Task: estimate the phonons alone in r²SCAN, at 300 K result for Na₂YO₂ in P-3m1, trigonal (spin-orbit: if heavy).
Answer: phonon-limited resistivity at 300 K in r2SCAN, with any correction for spin-orbit coupling 6.53 μΩ cm and mean free path of electrons at 300 K in r2SCAN, with any correction for spin-orbit coupling 66.5 nm

Q: What does the Boltzmann equation for a metal (on r²SCAN's electron-phonon coupling, with PBEsol's spin-orbit correction) give for YbSn3 in Pm-3m?
A: The phonon-limited resistivity at 300 K in r2SCAN, with any correction for spin-orbit coupling is 17.97 μΩ cm, the ratio of the highest to the lowest resistivity by direction in r2SCAN, with any correction for spin-orbit coupling is 1.00 and the phonon-limited resistivity at 300 K along the best direction in r2SCAN, with any correction for spin-orbit coupling is 17.97 μΩ cm.

Task: estimate the the Boltzmann equation for a metal (on r²SCAN's electron-phonon coupling, with PBEsol's spin-orbit correction) result for Hf₂Zr₃B₁₀ in P6/mmm, hexagonal (spin-orbit: if heavy).
Answer: phonon-limited resistivity at 300 K in r2SCAN, with any correction for spin-orbit coupling 5.44 μΩ cm, phonon-limited resistivity at 300 K along the best direction 5.09 μΩ cm, ratio of the highest to the lowest resistivity by direction 1.24, mean free path of electrons at 300 K in r2SCAN, with any correction for spin-orbit coupling 44.9 nm, Drude lifetime of the electrons at 300 K in r2SCAN, with any correction for spin-orbit coupling 44.1 fs and resistivity at 300 K of a square wire 8 nm wide in r2SCAN, with any correction for spin-orbit coupling 26.8 μΩ cm